{"compound": "ordered InP0.5As0.5", "space_group": "P-4m2", "method": "PBE+D3", "volume of the conventional unit cell (4 atoms) [Å³]": 111.1, "volume per atom [Å³]": 27.77}
{"compound": "Sn2GeSi2", "space_group": "R3m", "method": "PBEsol", "unit-cell volume (hexagonal axes) [Å³]": 783.4, "number of formula units Z": 6}
{"compound": "TiZnGa2", "space_group": "C2/m", "method": "HSE06", "unit-cell volume (Z = 2) [Å³]": 120.1}
{"compound": "Fe6Co5NiPt2", "space_group": "Amm2", "method": "r2SCAN", "unit-cell volume (Z = 2) [Å³]": 336.9}